Task: estimate the r2SCAN meta-GGA result for Zr2Ag4Zn3 (Fmmm).
Answer: reflectance at a wavelength of 450 nm 47 %, reflectance at a wavelength of 550 nm 54 %, reflectance at a wavelength of 633 nm 58 % and reflectance at a wavelength of 650 nm 60 %